Simulation summary

Within r²SCAN+U, BiNiO₅As (P1̄) is found to have a phonon entropy Sph(50 K) of 14.4 J/(mol K), a phonon entropy Sph(100 K) of 46.4 J/(mol K), a phonon entropy Sph(200 K) of 112.8 J/(mol K), a phonon entropy Sph(298 K) of 167.2 J/(mol K), a phonon entropy Sph(600 K) of 286.4 J/(mol K) and a phonon entropy Sph(1000 K) of 382.4 J/(mol K).
HfMnSr₂O₆ (C2/m) was studied in r²SCAN+U, where its molar heat capacity at constant volume at 50 K equals 35 J/(mol K), its molar heat capacity at constant volume at 100 K equals 92 J/(mol K), its molar heat capacity at constant volume at 200 K equals 163 J/(mol K), its molar heat capacity at constant volume at 298 K equals 198 J/(mol K), its molar heat capacity at constant volume at 600 K equals 233 J/(mol K) and its molar heat capacity at constant volume at 1000 K equals 243 J/(mol K).
Ag₂GeF₆ (P2₁/c) was studied in DFT-r2SCAN, where its phonon entropy Sph(50 K) equals 52.2 J/(mol K), its phonon entropy Sph(100 K) equals 112.5 J/(mol K), its phonon entropy Sph(200 K) equals 207.0 J/(mol K), its phonon entropy Sph(298 K) equals 277.2 J/(mol K), its phonon entropy Sph(600 K) equals 420.3 J/(mol K) and its phonon entropy Sph(1000 K) equals 531.0 J/(mol K).
Within PBEsol+DMFT, CaFeSi2 (Cmcm) is found to have a γ of 12.616 mJ/(mol K²).
MoCrC (Pna21) (double counting: fixed, bands: pbesol, kelvin: 600) was studied in PBEsol+DMFT at 600 K with a fixed double counting, where its share of the density of states projected onto magnetic ions at the poorer gap edge in dynamical mean-field theory (0 if there is no gap or a wide band sets it) equals 0.00 % and its electronic heat capacity coefficient by DMFT equals 8.1 mJ/(mol K²).
GaRhMg₄ (I4/mcm) was studied in DFT-r2SCAN, where its E above hull equals 66 meV/atom, its cohesive energy per atom equals 2.82 eV/atom, its N(EF) equals 0.33 per eV per atom, its Sommerfeld constant without mass enhancement equals 4.68 mJ/(mol K²) and its density equals 3.89 g/cm³.
Within PBEsol+DMFT, Ta6RhSb (Pm-3) (1 + 1 superlattice) is found to have a γ of 23.232 mJ/(mol K²).
Within DFT-r2SCAN, Hf6BAs2 (P-62m) is found to have an E above hull of 10 meV/atom, a cohesive energy per atom of 6.37 eV/atom, a N(EF) of 0.23 per eV per atom, a Sommerfeld constant without mass enhancement of 4.95 mJ/(mol K²), a density of 12.69 g/cm³ and an E_form (SOC) of -0.801 eV/atom.
InPt₆Ni₅ (P2/m) was studied in DFT-r2SCAN, where its E above hull equals 35 meV/atom, its cohesive energy per atom equals 5.17 eV/atom, its N(EF) equals 0.81 per eV per atom, its Sommerfeld constant without mass enhancement equals 23.0 mJ/(mol K²), its density equals 15.74 g/cm³ and its E_form (SOC) equals -0.172 eV/atom.
Within DFT-r2SCAN, Ni₉Mg₂La (R3̄m) is found to have an E above hull of 8 meV/atom, a cohesive energy per atom of 4.30 eV/atom, a N(EF) of 0.67 per eV per atom, a Sommerfeld constant without mass enhancement of 19.0 mJ/(mol K²) and a density of 7.39 g/cm³. As measured, it has a density of 7.11 g/cm³.
Within DFT-r2SCAN, Sr2MgAu3Sn4 (P-4m2) is found to have an E above hull of 42 meV/atom, a cohesive energy per atom of 3.45 eV/atom, a N(EF) of 0.35 per eV per atom, a Sommerfeld constant without mass enhancement of 8.3 mJ/(mol K²), a density of 8.30 g/cm³ and an E_form (SOC) of -0.599 eV/atom.
Cu₂PuSi₂ (I4/mmm) was studied in DFT-r2SCAN, where its E above hull equals 0.0 meV/atom, its cohesive energy per atom equals 4.60 eV/atom, its N(EF) equals 0.34 per eV per atom, its Sommerfeld constant without mass enhancement equals 3.95 mJ/(mol K²), its density equals 8.96 g/cm³ and its E_form (SOC) equals -0.518 eV/atom.